Computed values

r²SCAN+rVV10 gives Au₂InAsSe₄ (P1) an effective hole mass 20° away from the [101] direction of 0.51 m₀, an effective hole mass 9° away from the [111̄] direction of 1.0 m₀ and an effective hole mass 6° away from the [11̄0] direction of 3.2 m₀.
DFT-r2SCAN predicts that Ba₅Ga₂Ge₇ (C2/m) has a Drude plasma frequency of 1.40 eV, a r.m.s. Fermi speed of 2.65 ×10⁵ m/s, a ρ0λ product of 72.1 ×10⁻¹⁶ Ω m², a min. plasma freq. of 1.20 eV, a maximum plasma frequency of 1.66 eV and a ρ × λ (best axis) of 57.5 ×10⁻¹⁶ Ω m².